DFT results

Y2Ir3Ga [R-3m] | MACE-MPA-0 (machine-learned potential) | cell volume V (hexagonal axes, Z = 3): 328.1 Å³
Pt<sub>3</sub>Sn [#194] | GGA-PBEsol | unit cell volume: 128.9 Å³ | number of atoms in the cell: 8 | volume per atom: 16.12 Å³
Pt4Pd3Si [I4/mmm] | GGA-PBEsol | unit cell volume: 231.2 Å³ | number of formula units Z: 2
Cu<sub>3</sub>BSe<sub>4</sub> [#121] | r²SCAN | unit cell volume (Z = 2): 296.6 Å³
YBiHfO<sub>5</sub> [#19] | r2SCAN+rVV10 | conventional cell volume (32 atoms): 450.9 Å³
CdHgS<sub>2</sub> [#115] | PET-OMAD-S (machine-learned potential) | unit cell volume: 100.1 Å³ | number of atoms in the cell: 4
Ti<sub>2</sub>Te [#194] | AM05 | volume of the conventional unit cell (Z = 2): 118.0 Å³
Cs<sub>2</sub>ZnF<sub>5</sub> [#123] | GGA-PBEsol | volume of the conventional unit cell (Z = 1): 167.8 Å³
GaAl<sub>7</sub>O<sub>12</sub> [#148] | HSE06 | volume of the conventional unit cell (hexagonal axes, 120 atoms): 1033 Å³ | volume per atom: 8.610 Å³
In<sub>2</sub>Al<sub>3</sub>P<sub>2</sub>As<sub>3</sub> [#160] | optB88-vdW | conventional cell volume (hexagonal axes): 742.9 Å³ | number of formula units Z: 3
Ga<sub>2</sub>In<sub>5</sub>As<sub>2</sub>Sb<sub>5</sub> [#160] | HSE06 | cell volume (hexagonal axes, Z = 3): 1320 Å³ | volume per atom: 31.43 Å³
HgZnSiTe<sub>4</sub> [#82] | GGA-PBE | unit cell volume (14 atoms): 468.5 Å³